r2SCAN+U run on NbFeO4 [No. 12] finished: root-mean-square displacement of Fe along one axis at 298 K = 0.067 Å, root-mean-square displacement of Nb along one axis at 298 K = 0.060 Å, root-mean-square displacement of O along one axis at 298 K = 0.087 Å
DFT-r2SCAN run on Am6NpO12 [No. 148] finished: root-mean-square displacement of Np along one axis at 298 K = 0.056 Å, root-mean-square displacement of Am along one axis at 298 K = 0.065 Å, root-mean-square displacement of O along one axis at 298 K = 0.086 Å
DFT-r2SCAN run on InScMnS4 [No. 74] finished: root-mean-square displacement of Mn along one axis at 298 K = 0.122 Å, root-mean-square displacement of Sc along one axis at 298 K = 0.102 Å, root-mean-square displacement of In along one axis at 298 K = 0.098 Å, root-mean-square displacement of S along one axis at 298 K = 0.100 Å
DFT-r2SCAN run on ZnHgS2 [No. 122] finished: root-mean-square displacement of Hg along one axis at 298 K = 0.155 Å, root-mean-square displacement of Zn along one axis at 298 K = 0.115 Å, root-mean-square displacement of S along one axis at 298 K = 0.108 Å